DFT results

potassium metatitanate (K2TiO3) (#44)
functional: DFT-PBEsol
bulk modulus: 61 GPa

vanadium molybdenum silicide (V12MoSi3) (#47)
functional: DFT-r2SCAN
bulk modulus: 206 GPa

C2H10Br2N4OS2 (#13)
functional: r²SCAN+rVV10
bulk modulus: 15 GPa

calcium bismuth selenide (CaBi2Se4) (#166)
functional: r²SCAN+rVV10
bulk modulus: 36 GPa

ordered Y3PTe1.5Se0.5 (#12)
functional: r²SCAN+rVV10
bulk modulus: 76 GPa

calcium zinc aluminum oxide (Ca14Zn4Al12O35) (#196)
functional: DFT-r2SCAN
bulk modulus: 120 GPa

HgGa2S2Se2 (#1)
functional: SevenNet-l3i5 (machine-learned potential)
bulk modulus: 32 GPa

calcium tin telluride (Ca2SnTe3) (#71)
functional: r²SCAN+rVV10
bulk modulus: 43 GPa

strontium copper phosphide (SrCu5P2) (#166)
functional: DFT-r2SCAN
bulk modulus: 89 GPa

AgWO4 (P-1)
functional: r²SCAN+U
bulk modulus: 97 GPa

C15H15Hf (#176)
functional: r²SCAN+rVV10
bulk modulus: 15 GPa

Ni-Pt-Au compound Ni2PtAu9 (#12)
functional: EAM (force field)
bulk modulus: 167 GPa

yttrium platinum aluminum silicide (Y2Pt4AlSi3) (#115)
functional: DFT-r2SCAN
bulk modulus: 161 GPa

SrNi3Ga2 (P6/mmm)
functional: DFT-r2SCAN
bulk modulus: 111 GPa

zinc tin sulfide (ZnSnS3) (#148)
functional: DFT-PBEsol
bulk modulus: 36 GPa

Mn-Fe compound Mn3Fe (#71)
functional: DFT-r2SCAN
bulk modulus: 91 GPa

strontium palladium gallium silicide (Sr2Pd3GaSi4) (#115)
functional: DFT-r2SCAN
bulk modulus: 98 GPa

HfRuPtZn (F-43m)
functional: DFT-r2SCAN
bulk modulus: 207 GPa

Mn-Ga compound Mn5Ga (#65)
functional: DFT-r2SCAN
bulk modulus: 83 GPa

chromium tantalum oxide (Cr2Ta2O11) (#166)
functional: r²SCAN+rVV10
bulk modulus: 49 GPa

platinum hafnium selenide (Pt15HfSe16) (#42)
functional: DFT-r2SCAN
bulk modulus: 105 GPa

nickel palladium telluride (NiPd3Te6) (#160)
functional: MACE-MPA-0 (machine-learned potential)
bulk modulus: 38 GPa

BaCa6O(PO4)4 (R-3m)
functional: DFT-r2SCAN
bulk modulus: 99 GPa

lithium manganese nitride (Li6MnN4) (#215)
functional: DFT-r2SCAN
bulk modulus: 71 GPa